Simulation summary

Compound; Space group; Case; Functional; Wavenumber below which vibrational modes carry 50% of the heat current [cm^-1]; Wavenumber below which vibrational modes carry 90% of the heat current [cm^-1]
Be2C; Fm-3m; at 300 K; r2SCAN meta-GGA; 380; 604